Calculated properties

DFT-r2SCAN run on monoclinic MnSbZn [P2₁/m, #11] finished: field gradient Vzz (Mn) = 1.33 ×10²¹ V/m², field gradient's asymmetry (Mn) = 0.53, quadrupole coupling size (Mn) = 10.6 MHz, highest NQR line (Mn) = 3.03 MHz, field gradient Vzz (Zn) = -2.50 ×10²¹ V/m², field gradient's asymmetry (Zn) = 0.51
r2SCAN+rVV10 with HSE06 band edges run on cubic ordered Ga₀.₇₅Al₀.₂₅Sb [P4̄3m, #215], Sb-on-Ga antisite, in the growth that favours it most (remark: further charges may be stable) finished: formation energy with Fermi level in mid gap = 1.60 eV
DFT-r2SCAN run on tetragonal Cu₄NiPt₄ [I4/mmm, #139] finished: quadrupole coupling size (Cu) = 4.00 MHz, highest NQR line (Cu) = 2.02 MHz
r2SCAN+rVV10 with HSE06 band edges run on NbTe₄(100) contact on ErAuSn(110) (remark: this method failed a lab check: a barrier's change between two metals on one substrate; 4f levels left out) finished: electron barrier = 0.15 eV, hole barrier = -0.13 eV